Calculated properties

Task: estimate the PET-OMat-S+D3(BJ) (machine-learned potential) result for Cu1 P2 Te2 Tl3 (P-4m2, no. 115).
Answer: lowest optical phonon at the zone centre (negative if imaginary) 27.66 cm⁻¹